Sc3O2N (space group Immm) by isotropic Eliashberg theory in r2SCAN → superconducting critical temperature Tc (isotropic Migdal–Eliashberg, r2SCAN) 1.2 K